Simulation summary

Formula & Space group & Functional & Result \\
\hline
Nb₄In₂CN & P3̄m1 & r2SCAN & number of electrons in occupied 4d states per Nb atom 4.0; mean energy of the filled niobium 4d states measured from the Fermi level -3.08 eV; number of electrons in occupied 5s states per In atom 1.1; mean energy of the filled indium 5s states measured from the Fermi level -6.09 eV; number of electrons in occupied 5p states per In atom 2.1; mean energy of the filled indium 5p states measured from the Fermi level -3.33 eV \\
C₁₀H₇Br₅O₂ & Cc & r2SCAN+rVV10 & density of states effective mass for electrons 3.1 m0; conduction band effective density of states Nc at 300 K 1.4e+20 per cm³; gap to the next-higher conduction band 0.08 eV; mh 5.5 m0; hole density-of-states effective mass 6.9 m0; effective valence band density of states (300 K) 4.6e+20 per cm³ \\